Simulation summary

Fe1 Mo15 S31 Ti1 [P1], (001) slab by DFT-r2SCAN -> ΔE_ads of undissociated H2O at the r²SCAN level -1.16 eV